| Formula | Space group | System | Method | Result |
|---|---|---|---|---|
| In₃MgSn₂(010) surface | Cmmm | 14.3 Å film | r2SCAN | mean nearest-neighbour distance 3.166 Å; slab thickness between the outermost nuclei 11.92 Å; shortest nearest-neighbor distance 3.075 Å |
| NRhTi₂(112̄0) surface | R3̄m | 4.4 Å film | r2SCAN | mean nearest-neighbour distance 2.144 Å; slab thickness between the outermost nuclei 2.898 Å; shortest nearest-neighbor distance 1.958 Å |
| BaCu₂Mg | R3̄m | on the lattice of BaMgAu2 | r2SCAN | mean nearest-neighbour distance 2.836 Å; average distance from the Cu site to its 10 nearest neighbors 3.079 Å |
| VInF3 | C2/m | (010) surface, 8.0 Å film | r2SCAN | mean nearest-neighbour distance 2.000 Å; slab thickness between the outermost nuclei 6.662 Å; shortest nearest-neighbor distance 1.925 Å |
| vacancy-ordered double perovskite Cs2TeCl6 | Fm-3m | (111) surface, 12.0 Å film | r2SCAN | mean nearest-neighbour distance 2.801 Å; slab thickness between the outermost nuclei 9.056 Å; shortest nearest-neighbor distance 2.544 Å |
| HfO3 | Cmcm | +1% biaxial strain in the (010) plane, other dimensions held | r2SCAN+D3(BJ) | mean nearest-neighbour distance 1.828 Å; minimum first-shell coordination distance d_min of O 1.504 Å; d_max from O to its first coordination shell 2.186 Å |
| S₅Te₃Ti₄ | P3m1 | on the lattice of Sn4S5Te3 | rVV10 | mean nearest-neighbour distance 2.641 Å; average distance from the Ti site to its 6 nearest neighbors 2.661 Å |
| Ga2AlPSb2 | I-4m2 | on the lattice of Ga2AlAsSb2 | PBEsol | mean nearest-neighbour distance 2.734 Å; average distance from the P site to its 6 nearest neighbors 2.787 Å |